Q: What does r2SCAN+rVV10 give for a bilayer with In2Se3-tet on top of BiTeBr?
A: The interlayer adhesion energy is 10.3 meV/Å^2, the van der Waals gap is 3.44 Å and the interface dipole barrier is 0.00945 eV.

Q: What does r2SCAN+U+rVV10 give for Tl2MnBr4Cl2 in I4/mmm?
A: The in-plane (ab) electron effective mass is 0.91 m0 and the electron effective mass along the c axis is 0.83 m0.